Within HSE06, monoclinic MgPbAt$_4$ (space group C2/m, no. 12) is found to have a computed minimum direct band gap of 2.82 eV, a bandgap calculated with spin–orbit coupling (SOC) of 1.51 eV and a computed direct band gap with SOC of 1.71 eV.
In experiments on Cu3Si (phase not stated), the resistivity is 53 μΩ cm (film, 293 K). Cu3Si (space group Imm2) was studied in r2SCAN, where its a-axis resistivity at 300 K equals 6.0 uOhm cm, its 300 K resistivity in the b direction equals 6.2 uOhm cm and its ρ (I ∥ c) at 300 K equals 7.1 uOhm cm.
Within r2SCAN, rhombohedral Ca$_6$Mg$_7$ (space group R$\bar{3}$m, no. 166) is found to have a shear modulus G of 15.0 GPa, a Young's modulus of 38.0 GPa, a ν of 0.27, a D$_{calc}$ of 1.69 g/cm^3, a modulus of hydrostatic compression of 27.4 GPa and a universal anisotropy index A^U of 0.35.
Within r2SCAN, Mg2Ir2Al (space group Immm) is found to have a CIELAB lightness L* of 79, a CIELAB a* of 0.00, a color parameter b* of 4 and a C*$_{ab}$ of 4.
cubic RuPdZn$_2$ (space group Fm$\bar{3}$m, no. 225) was studied in HISS, where its lowest Γ-point phonon frequency excluding acoustic modes (imaginary reported as negative) equals 186.0 1/cm.
hexagonal Ca$_4$OCl$_6$ (space group P6$_3$mc, no. 186) (at 300 K) was studied in r2SCAN, where its frequency at 50% cumulative lattice thermal conductivity for 100 nm grains equals 51 1/cm and its frequency at 90% cumulative lattice thermal conductivity for 100 nm grains equals 206 1/cm.
Within r2SCAN+U, RaNiS2 (space group Cmcm) is found to have a D$_{calc}$ of 5.67 g/cm^3.
Within HSE06 with spin–orbit coupling, orthorhombic yttrium(III) sulfide (space group Pnma, no. 62) is found to have an intrinsic Seebeck coefficient along the a axis at 900 K of -290 μV/K, a Seebeck coefficient S$_b$ of the undoped material at 900 K of -601 μV/K and a thermoelectric power of the undoped crystal parallel to the c axis at 900 K of -266 μV/K.
a cubic In$_2$O$_3$(100)/tetragonal SrO$_2$(001) stack was studied in r2SCAN+rVV10, where its shortest nearest-neighbor distance across the interface equals 2.17 Å.
Within r2SCAN, LuAu2 (space group I4/mmm) is found to have a CIELAB lightness L* of 80, a CIELAB a* of -8, a color parameter b* of 15 and a C*$_{ab}$ of 17.
RbLiCoMnSe3 (space group C2/m) was studied in r2SCAN, where its formation energy per atom equals -1.00 eV per atom.
Within r2SCAN, monoclinic Y$_6$PtSe$_3$S$_2$ (space group C2/m, no. 12) is found to have a mean Bader atomic volume of yttrium of 15.6 Å3, a mean Bader atomic volume of platinum of 35.0 Å3, a mean Bader atomic volume of selenium of 31.8 Å3 and a mean Bader atomic volume of sulfur of 27.9 Å3.